DFT results

According to r2SCAN+rVV10, Ca3BiTe4 (I4/mmm) has a states at the Fermi level per eV per atom of its element (Ca 3d) of 0.006, a states at the Fermi level per eV per atom of its element (Bi 6s) of 0.009, a states at the Fermi level per eV per atom of its element (Bi 6p) of 0.51, a states at the Fermi level per eV per atom of its element (Te 5s) of 0.008 and a states at the Fermi level per eV per atom of its element (Te 5p) of 0.043. According to r²SCAN, BaIr6Ga12 (R-3m) has a states at the Fermi level per eV per atom of its element (Ba 5d) of 0.22, a states at the Fermi level per eV per atom of its element (Ir 5d) of 0.27, a states at the Fermi level per eV per atom of its element (Ga 4s) of 0.035 and a states at the Fermi level per eV per atom of its element (Ga 4p) of 0.20. At the r²SCAN level, V4Co2Ir3 (C2/m) shows a states at the Fermi level per eV per atom of its element (V 3d) of 1.00, a states at the Fermi level per eV per atom of its element (Co 3d) of 0.73 and a states at the Fermi level per eV per atom of its element (Ir 5d) of 0.39. At the r²SCAN level, IrNi7 (Fm-3m, no. 225) shows a states at the Fermi level per eV per atom of its element (Ni 3d) of 1.22 and a states at the Fermi level per eV per atom of its element (Ir 5d) of 1.03.